Task: estimate the PET-OMat-S (machine-learned potential) result for Cl6CsKLaLi (I-4m2).
Answer: conventional cell volume (Z = 2) 621.0 Å³

Task: estimate the r²SCAN result for AsNi3Ti2Zr (Pmmn).
Answer: volume of the unit cell 198.7 Å³, number of atoms in the cell 14 and volume per atom 14.19 Å³

Q: What does PET-OMat-S (machine-learned potential) give for SbTi3 (Cmcm)?
A: The cell volume V (16 atoms) is 285.2 Å³ and the volume per atom is 17.83 Å³.

Q: What does PET-MAD-S 1.6 (machine-learned potential) give for MgSnTaZn (P-1)?
A: The cell volume is 72.69 Å³, the number of formula units Z is 1 and the volume per atom is 18.17 Å³.

Q: What does r²SCAN give for Be11Hf2Ni6 (R-3m)?
A: The unit cell volume (hexagonal axes, 57 atoms) is 566.6 Å³.

Q: What does HSE06 give for hafnium monosulfide (HfS) (P6_3/mmc)?
A: The unit cell volume is 67.37 Å³, the number of formula units Z is 2 and the volume per atom is 16.84 Å³.

Q: What does r²SCAN give for ordered Mg3.5Hg0.5Ta2O9 (P3)?
A: The unit cell volume (30 atoms) is 334.5 Å³.

Q: What does SevenNet-0 (machine-learned potential) give for AgBiIn2 (R3m)?
A: The volume of the conventional unit cell (hexagonal axes, 12 atoms) is 332.6 Å³ and the volume per atom is 27.72 Å³.

Q: What does PBE give for CaNb2O6Sr (Pmm2)?
A: The cell volume V is 133.2 Å³ and the number of formula units Z is 1.

Q: What does rev-vdW-DF2 give for B2In2N3P (P-6m2)?
A: The cell volume V (Z = 1) is 129.5 Å³ and the volume per atom is 16.19 Å³.

Task: estimate the PET-OMAD-S (machine-learned potential) result for cadmium monoxide (CdO) (Pm-3m).
Answer: conventional cell volume 24.03 Å³ and number of formula units Z 1

Task: estimate the PBEsol result for Bi2Ge2Te5 (Cm).
Answer: unit cell volume 563.5 Å³, number of atoms in the cell 18 and volume per atom 31.31 Å³